compound  space group  theory  Pugh ratio (K/G)  longitudinal wave velocity [km/s]  transverse acoustic velocity [km/s]  v<sub>m</sub> [km/s]  characteristic Debye temperature Θ [K]  κ<sub>min</sub> [W m-1 K-1]
Mo<sub>5</sub>Cu<sub>4</sub>O<sub>17</sub>  P-1, No. 2  r2SCAN meta-GGA  2.58  4.93  2.49  2.79  363  1.1